Calculated properties

CrTaO4 (chromium(III) tantalate) (I41md, tetragonal) was studied in r2SCAN+U, where its lattice vibrational entropy at 50 K equals 4.8 J/(mol K), its lattice vibrational entropy at 100 K equals 20.4 J/(mol K), its lattice vibrational entropy at 200 K equals 61.8 J/(mol K), its lattice vibrational entropy at 298 K equals 100.2 J/(mol K), its lattice vibrational entropy at 600 K equals 187.2 J/(mol K) and its lattice vibrational entropy at 1000 K equals 259.8 J/(mol K).
RuIrCuAl (110) (P4mm, tetragonal) (8.1 Å film) was studied in PBEsol+DMFT, where its γ_el equals 8.616 mJ/(mol K²).
Within r2SCAN, BeAl2SiN4 (I-42m) is found to have a lattice vibrational entropy at 50 K of 0.8 J/(mol K), a lattice vibrational entropy at 100 K of 6.4 J/(mol K), a lattice vibrational entropy at 200 K of 33.6 J/(mol K), a lattice vibrational entropy at 298 K of 68.8 J/(mol K), a lattice vibrational entropy at 600 K of 168.8 J/(mol K) and a lattice vibrational entropy at 1000 K of 260.8 J/(mol K).
Within PBEsol+DMFT, Sc2Mn3Ir (R-3m, rhombohedral) is found to have a γ_el of 37.830 mJ/(mol K²).
ZrTeS (P63mc, hexagonal) was studied in r2SCAN+rVV10, where its energy above the convex hull equals 10 meV per atom, its energy of cohesion equals 5.27 eV atom⁻¹, its electronic density of states at the Fermi level N(E_F) equals 0.04 per eV per atom, its band value of the electronic specific heat coefficient equals 0.30 mJ/(mol K²), its ρ equals 5.10 g/cc and its energy of formation including the spin-orbit interaction equals -1.414 eV atom⁻¹.
La2Au3Zn4In (P-4m2, tetragonal) was studied in r2SCAN, where its energy above the convex hull equals 15 meV per atom, its energy of cohesion equals 3.23 eV atom⁻¹, its electronic density of states at the Fermi level N(E_F) equals 0.64 per eV per atom, its band value of the electronic specific heat coefficient equals 15.0 mJ/(mol K²), its ρ equals 9.80 g/cc and its energy of formation including the spin-orbit interaction equals -0.609 eV atom⁻¹.
Ru5Al6 (Immm, orthorhombic) was studied in r2SCAN, where its energy above the convex hull equals 108 meV per atom, its energy of cohesion equals 5.45 eV atom⁻¹, its electronic density of states at the Fermi level N(E_F) equals 0.62 per eV per atom, its band value of the electronic specific heat coefficient equals 16.1 mJ/(mol K²) and its ρ equals 7.07 g/cc.
Within r2SCAN+rVV10, Hg4TeS3 (Pmn21, orthorhombic) is found to have an energy above the convex hull of 46 meV per atom, an energy of cohesion of 2.01 eV atom⁻¹, an electronic density of states at the Fermi level N(E_F) of 0.004 per eV per atom, a band value of the electronic specific heat coefficient of 0.072 mJ/(mol K²), a ρ of 7.70 g/cc and an energy of formation including the spin-orbit interaction of -0.188 eV atom⁻¹.